Computed values

According to MACE-MPA-0 (machine-learned potential), triclinic TlCdInI5Br in P1 has a Voigt–Reuss–Hill shear modulus of 3.94 GPa, a Young's modulus (Voigt–Reuss–Hill average) of 10.68 GPa, a maximum phonon frequency at Γ (simulation cell) of 145.7 1/cm, a ΔH_mix relative to TlCdInBr6 (P312) and TlCdInI6 (P312) of -2.427 meV atom⁻¹, a ν_VRH of 0.353 and a polycrystalline longitudinal sound velocity of 1.888 km s⁻¹. According to HSE06 with spin–orbit coupling, hole-type charge carriers in tetragonal Hf2Pd2AlBi in I-42d has a Seebeck coefficient at 600 K and a carrier concentration of 1e+18 cm⁻³ of 364 uV/K, a Seebeck coefficient at 600 K and a carrier concentration of 1e+19 cm⁻³ of 485 uV/K, a Seebeck coefficient at 600 K and a carrier concentration of 1e+20 cm⁻³ of 294 uV/K and a Seebeck coefficient at 600 K and a carrier concentration of 1e+21 cm⁻³ of 114 uV/K. According to DFT-HSE06, a neutral missing F atom in rhombohedral Na3MoO3F3 in R3 (supercell size: 30 atoms, reference: pure elements) has a defect formation enthalpy ΔHf of 5.21 eV. According to r2SCAN+U+rVV10, Mn3PdO8 in R-3m (at 300 K) has a heat-carrier mean free path (median) of 120 nm, a median phonon group velocity (heat-carrying modes) of 4.5 km s⁻¹ and a median τ of heat-carrying phonons of 23 ps. At the DFT-r2SCAN level, monoclinic SrRuGa3 in C2/m shows an average QTAIM charge of Sr of 1.33 e, an average QTAIM charge of Ru of -0.94 e and an average QTAIM charge of Ga of -0.13 e. At the DFT-r2SCAN level, tetragonal Ti2VSb in P4_2/mmc shows a magnitude of the V quadrupole coupling constant of 2.32 MHz, a position of the highest-frequency peak in the vanadium NQR spectrum of 0.497 MHz, a zz component of the Sb electric-field-gradient tensor in its principal axis system of -4.94 ×10²¹ V/m², an electric field gradient asymmetry η at the antimony nucleus of 0.93, a magnitude of the Sb quadrupole coupling constant of 64.9 MHz and a position of the highest-frequency peak in the antimony NQR spectrum of 17.3 MHz. According to DFT-r2SCAN, cubic Ca3YAs3 in P2_13 has a mean onsite force constant of the calcium atoms of 78 N/m, a mean onsite force constant of the yttrium atoms of 100 N/m and a mean onsite force constant of the arsenic atoms of 95 N/m. At the DFT-r2SCAN level, rhombohedral YSc(BO3)2 in R-3 shows an ab-plane hole mass of 1.9 mₑ and a hole effective mass along the c axis of 3.4 mₑ. According to r2SCAN with spin–orbit coupling, hole-type charge carriers in monoclinic Ca4Hf4O11 in Pm (remark: The undoped crystal's own electrons and holes change the coefficient by 10 μV/K or more up to 10¹⁸ per cm³ at 900 K, and the second set's often at heavier doping and lower temperature too. Those values hang on the gap, and on giving electrons and holes the same relaxation time. r2SCAN usually makes a gap too narrow. HSE06 gives these bands a gap of 1.52 eV) has a maximum power factor divided by relaxation time at 300 K of 3.5 ×10¹⁰ W/(m K² s), a maximum power factor divided by relaxation time at 600 K of 10 ×10¹⁰ W/(m K² s) and a maximum power factor divided by relaxation time at 900 K of 19 ×10¹⁰ W/(m K² s). At the r2SCAN+rVV10 level, orthorhombic SrPdSnSb in Cmcm shows an absorption cross section per particle volume (C_abs/V) for a small sphere immersed in water, 400 to 700 nm of 23 μm²/μm³ and an absorption cross section per particle volume (C_abs/V) for a small sphere immersed in water, 700 to 1350 nm of 7.3 μm²/μm³. According to DFT-r2SCAN, ScMn3Ge2 in P63/mmc has a Drude plasma energy ħΩ_p of 3.10 eV, an rms electron group velocity at EF of 3.25 ×10⁵ m/s, a bulk resistivity × electron mean free path of 18.3 ×10⁻¹⁶ Ω m², a plasma frequency along the direction where it is lowest of 2.86 eV, a max. plasma freq. of 3.54 eV and a figure of merit ρλ along the optimal transport axis of 15.7 ×10⁻¹⁶ Ω m². According to DFT-r2SCAN, Ta2O5 in Cmcm (at 300 K) has a heat-carrier mean free path (median) of 36 nm, a median phonon group velocity (heat-carrying modes) of 2.6 km s⁻¹ and a median τ of heat-carrying phonons of 12 ps. According to DFT-HSE06, monoclinic Rb2BaPaSe4 in P2/m has a calculated smallest direct gap of 2.32 eV. At the DFT-HSE06 level, monoclinic C23H15BrO in P2_1 shows a calculated Eg of 3.08 eV. According to r2SCAN+U, orthorhombic KV(HPO3)2 in Cmc2_1 has a vibrational free energy at 50 K of 115 meV atom⁻¹, a vibrational free energy at 100 K of 113 meV atom⁻¹, a vibrational free energy at 200 K of 104 meV atom⁻¹, a vibrational free energy at 298 K of 90 meV atom⁻¹, a vibrational free energy at 600 K of 16 meV atom⁻¹ and a vibrational free energy at 1000 K of -130 meV atom⁻¹. According to r2SCAN+rVV10, triclinic BaCu2Te2Se6 in P-1 has a number of 5p electrons per tellurium atom in filled states of 3.8, a centre of gravity of the occupied Te 5p states with respect to the top of the valence band of -3.28 eV, a number of 4p electrons per selenium atom in filled states of 4.6 and a centre of gravity of the occupied Se 4p states with respect to the top of the valence band of -2.89 eV. According to DFT-PBEsol, tetragonal TiNi4Al5 in P4/mmm ((001)-plane biaxial strain: +2%, cell clamped out of plane) has a density of states within about 0.2 eV of the Fermi energy of 0.516 states/eV per atom, an energy relative to the unstrained structure of 9.966 meV atom⁻¹ and an average in-plane stress (tensile positive) of 6.331 GPa. According to N12, orthorhombic NaAuSe in Cmme has a calculated Eg of 1.88 eV. At the DFT-r2SCAN level, tetragonal Mg2Pt4AlSi3 in P-4m2 shows an average Bader volume per Mg atom of 6.4 Å^3, an average Bader volume per Pt atom of 26.6 Å^3, an average Bader volume per Al atom of 5.4 Å^3 and an average Bader volume per Si atom of 13.2 Å^3. At the SCAN level, orthorhombic Ag3PSe4 in Pmn2_1 shows a calculated direct band gap of 0.919 eV. According to DFT-r2SCAN, orthorhombic InGa2AlBi2Sb2 in Fmm2 has a formation energy from the elements of -0.12 eV per atom. At the DFT-r2SCAN level, SrPd3O6 in Cmmm (at 600 K) shows a lattice contribution to the thermal conductivity parallel to a of 16 W/m·K, a lattice contribution to the b-axis thermal conductivity of 14 W/m·K and a lattice thermal conductivity along [001] of 16 W/m·K. At the DFT-r2SCAN level, orthorhombic ScIrAl in Pnma shows a zz component of the Sc electric-field-gradient tensor in its principal axis system of 1.55 ×10²¹ V/m², an electric field gradient asymmetry η at the scandium nucleus of 0.33, a magnitude of the Sc quadrupole coupling constant of 8.23 MHz, a position of the highest-frequency peak in the scandium NQR spectrum of 1.74 MHz, a zz component of the Al electric-field-gradient tensor in its principal axis system of -1.50 ×10²¹ V/m² and an electric field gradient asymmetry η at the aluminum nucleus of 0.58. At the r2SCAN+D3(BJ) level, triclinic Hg3As2I2 in P-1 (in the Hg3Sb2I2 lattice) shows a minimum optical phonon frequency ω_min at the Γ point (imaginary modes negative) of 20.01 1/cm.